Calculated properties

At the r2SCAN with HSE06 band edges level, F on O's site in Li3NbO4 (I-43m) (site 24g at 0.12 0.12 0.64) shows a photoluminescence linewidth at 300 K for recombination of a valence-band hole with the defect in charge state 0 of 0.72 eV.

According to DFT-r2SCAN, orthorhombic AgCrSnSe3 (Cmcm) has a mean-field ordering temperature of 163 K and a width of the magnon spectrum of 52 meV.